We ran r2SCAN meta-GGA on Ta4C3 (C2/m) and found that its ε″ (interband, 3 eV) is 14 and its ε″ (interband, 5 eV) is 11. We ran HSE06 hybrid DFT on tetragonal AlSmGe (I4_1md) and found that its intrinsic σ/τ along the a axis at 300 K is 35 ×10¹⁸ per Ω m s, its intrinsic σ/τ along the a axis at 600 K is 48 ×10¹⁸ per Ω m s, its intrinsic σ/τ along the a axis at 900 K is 65 ×10¹⁸ per Ω m s, its undoped electrical conductivity over relaxation time along the c axis at 300 K is 16 ×10¹⁸ per Ω m s, its undoped electrical conductivity over relaxation time along the c axis at 600 K is 23 ×10¹⁸ per Ω m s and its undoped electrical conductivity over relaxation time along the c axis at 900 K is 36 ×10¹⁸ per Ω m s. When Fe3PdPtNi7 (Pmmm) is calculated with SevenNet-0 (machine-learned potential), the bulk elastic modulus is 170 GPa. We ran r2SCAN meta-GGA on orthorhombic Sn4IrRhLa2 (Amm2) and found that its product of resistivity and electron mean free path along the least favourable axis is 57.3 ×10⁻¹⁶ Ω m². When monoclinic NaGeOsO5 (C2/c) is calculated with r2SCAN meta-GGA, the effective mass of holes at 2° to the c-axis is 0.39 m_e, the effective mass of holes at 2° to the bc-plane normal is 7.6 m_e and the hole effective mass along b is 30 m_e. When monoclinic Mo2ScO6 (P2_1) is calculated with r²SCAN+U, the 3d orbital population per Sc atom (occupied states) is 1.1, the occupied Sc 3d band centre relative to the VBM is -4.16 eV, the 4d orbital population per Mo atom (occupied states) is 3.6, the occupied Mo 4d band centre relative to the VBM is -4.28 eV, the 2p orbital population per O atom (occupied states) is 4.9 and the occupied O 2p band centre relative to the VBM is -3.91 eV. We ran r2SCAN meta-GGA on La2MgIn2 (C2/m) and found that its Drude plasma frequency is 2.09 eV, its root mean square (RMS) electron velocity on the Fermi surface is 3.06 ×10⁵ m/s, its ρ·λ is 38.0 ×10⁻¹⁶ Ω m², its ωp,min is 1.74 eV, its max. plasma freq. is 2.26 eV and its resistivity scaling figure of merit ρλ for the best axis is 31.4 ×10⁻¹⁶ Ω m². When orthorhombic Al3NiY (Pnma) is calculated with HSE06 hybrid DFT, the density of states within about 0.4 eV of the Fermi energy is 0.351 states/eV per atom.